DFT results

compound & symmetry & method & result \\
\hline
IrPt2NiSi4 & Pm & DFT-PBEsol & unit cell volume (8 atoms) 111.8 Å³; volume per atom 13.98 Å³ \\
Sn2PbSSeTe & No. 107 & PET-MAD-S 1.6 (machine-learned potential) & unit cell volume 349.3 Å³; number of formula units Z 2 \\
Zr2RuO6 & No. 7 & DFT-r2SCAN & unit cell volume (72 atoms) 799.2 Å³ \\
Sn2Cu & Fm-3m & DFT-PBEsol & unit cell volume (12 atoms) 261.4 Å³ \\